{"formula": "Pt₅ScGe", "sg": "P4/mmm", "xc": "r²SCAN", "Sc 3d partial density of states at the Fermi level per eV per Sc atom": 0.12, "Pt 5d partial density of states at the Fermi level per eV per Pt atom": 0.29, "Ge 4s partial density of states at the Fermi level per eV per Ge atom": 0.027, "Ge 4p partial density of states at the Fermi level per eV per Ge atom": 0.13}
{"formula": "WTa₄GeB₂", "sg": "I4/mcm", "xc": "r²SCAN", "principal component of the electric field gradient at the germanium site [×10²¹ V/m²]": 7.86, "η of the EFG at Ge": 0.00, "magnitude of the Ge quadrupole coupling constant [MHz]": 37.3, "highest NQR transition frequency for Ge [MHz]": 6.21, "principal component of the electric field gradient at the boron site [×10²¹ V/m²]": 0.71, "η of the EFG at B": 0.06}
{"formula": "Bi₂UO₆", "sg": "P3̄m1", "case": "(112̄0) face, 5.8 Å thick film", "xc": "CHGNet 0.3.0 (machine-learned potential)", "surface energy γ [J/m²]": 0.34}
{"formula": "C₁₆H₁₀F₂O₃", "sg": "P1̄", "xc": "r2SCAN+rVV10 shifted to the HSE06 gap", "principal refractive index at 589 nm (19° from a)": 1.57, "refractive index n for 589 nm light polarised nearly perpendicular to (010)": 2.04, "refractive index at 589 nm at 30° to the c axis": 2.27}
{"formula": "amorphous 54.8SnO₂·19In₂O₃·26.2ZnO", "xc": "r2SCAN+rVV10", "remark": "a learned potential made the glass", "mass density ρm [g cm⁻³]": 6.483, "Young modulus [GPa]": 109.027, "average cation CN": 5.451, "bond length (mean) [Å]": 2.083, "energy of formation [eV/atom]": -1.726}
{"formula": "ZnRuMn₂N", "sg": "P4/mmm", "xc": "r²SCAN", "unscreened plasma frequency [eV]": 3.18, "rms band velocity at the Fermi level [×10⁵ m/s]": 2.79, "ρλ [×10⁻¹⁶ Ω m²]": 14.6, "smallest principal plasma frequency [eV]": 2.87, "maximum plasma energy ħω_p [eV]": 3.71, "ρ × λ (best axis) [×10⁻¹⁶ Ω m²]": 11.7}
{"formula": "Ti₃Si", "sg": "P6₃/mmc", "xc": "r²SCAN", "interband contribution to ε2 at 0.5 eV": 81, "interband contribution to ε2 at 0.75 eV": 59, "interband contribution to ε2 at 1 eV": 39, "interband contribution to ε2 at 1.25 eV": 34, "interband contribution to ε2 at 1.5 eV": 25, "interband contribution to ε2 at 2 eV": 26}
{"formula": "ordered Mg₀.₅Zn₀.₅S", "sg": "P3m1", "case": "3/3 superlattice", "xc": "CHGNet 0.3.0 (machine-learned potential)", "mean atomic volume [A^3/atom]": 21.6}
{"formula": "SnAu₃Mg₂", "sg": "P4/mmm", "xc": "r²SCAN", "real part ε1 of the complex permittivity for 633 nm light": -31, "ε″(633 nm)": 21}
{"formula": "Al₂Ga₅Mg₂", "sg": "P1̄", "xc": "r²SCAN", "width of the hyperbolic frequency range [eV]": 0.00, "mean imaginary part of the interband dielectric function from 800 to 2500 nm": 62}
{"formula": "VLaO₃", "sg": "Imma", "xc": "r2SCAN+U", "linear pressure coefficient of Eg [meV/GPa]": -8.6, "calculated bandgap volume deformation potential αV [eV]": 1.55, "calculated V(∂Eg^dir/∂V) [eV]": 0.69, "logarithmic derivative of the magnetic moment with respect to volume": 0.28, "bulk modulus [GPa]": 180}
{"formula": "La4IrGa12", "sg": "Im-3m", "xc": "r²SCAN", "remark": "metallic, and in good metals electrons carry most of the heat", "B/G": 1.43, "vl [km s⁻¹]": 4.47, "shear sound velocity [km s⁻¹]": 2.69, "vm [km s⁻¹]": 2.97, "Debye temperature [K]": 323, "minimum phonon thermal conductivity [W/m·K]": 0.73}
{"formula": "CaAs", "sg": "P6̄2m", "case": "As-site Ge, 4h position, fractional coordinates 1/3, 2/3, 0.22, in the growth environment where the defect forms most easily", "xc": "r2SCAN+rVV10 with HSE06 band edges", "remark": "further charges may be stable", "formation energy at the VBM for charge state +2 [eV]": 1.72, "formation energy at the VBM for charge state +1 [eV]": 1.23, "formation energy at the VBM for charge state 0 [eV]": 1.29, "formation energy at the VBM for charge state -1 [eV]": 1.68}
{"formula": "Tl₃RbCs₂I₆", "sg": "C2/m", "xc": "r2SCAN+rVV10", "average Bader volume per Cs atom [Å^3]": 41.1, "average Bader volume per Rb atom [Å^3]": 31.3, "average Bader volume per Tl atom [Å^3]": 35.0, "average Bader volume per I atom [Å^3]": 57.4}
{"formula": "Ta8CN7", "sg": "Fm-3m", "xc": "r²SCAN", "reflectivity (450 nm) [%]": 83, "reflectivity (550 nm) [%]": 83, "reflectivity (633 nm) [%]": 88, "reflectivity (650 nm) [%]": 89}
{"formula": "P3121 GeO2(10-10) on P63/mmc CuAlO2(11-20)", "xc": "r2SCAN+rVV10", "separation work [J/m²]": 2.27, "shortest film–substrate distance [Å]": 1.78, "interfacial dipole energy [eV]": 0.90}
{"formula": "GaCo₂Ir₂Fe₂Si", "sg": "P4̄m2", "xc": "PBEsol", "lowest optical phonon frequency at Γ (imaginary shown as negative) [cm^-1]": 91.47}
{"formula": "Al₆ZnY₂", "sg": "C2/m", "xc": "PET-MAD-S 1.6 (machine-learned potential)", "lowest optical phonon frequency at Γ (imaginary shown as negative) [cm^-1]": 95.18}
{"formula": "Sn₅SrBa₄O₁₅", "sg": "P4/mmm", "xc": "an independent-particle absorption spectrum (r2SCAN+rVV10, shifted to HSE06's gap)", "calculated absorption onset relative to the band gap [eV]": 0.60, "birefringence value (Δn) at λ = 589 nm": 0.000, "n at 589 nm": 2.03}
{"formula": "V₄GaTe₄Se₄", "sg": "F4̄3m", "xc": "r²SCAN", "mean atomic volume [A^3/atom]": 23.9}
{"formula": "Rh₃YO₆", "sg": "Cmmm", "xc": "r²SCAN", "mean Bader effective charge QB of Y [e]": 2.25, "mean Bader effective charge QB of Rh [e]": 1.35, "mean Bader effective charge QB of O [e]": -1.05}
{"formula": "AgCa₂Sb₂", "sg": "C2/m", "xc": "r2SCAN+rVV10", "DOS at EF [per eV per atom]": 0.084}
{"formula": "Ba2LaRuO6", "sg": "C2/m", "xc": "PBEsol, on the structure from r2SCAN", "electronic dielectric constant calculated with PBEsol": 7.57}
{"formula": "V₂Zn₃O₈", "sg": "Cmce", "xc": "r²SCAN", "optical dielectric constant": 4.59, "frequency of the lowest-lying optical mode [cm^-1]": 100, "top of the phonon spectrum at Γ with the LO–TO correction applied [cm^-1]": 929, "refractive index for light polarised along the slowest principal axis": 2.15, "largest principal value of Z*(V) [e]": 4.01}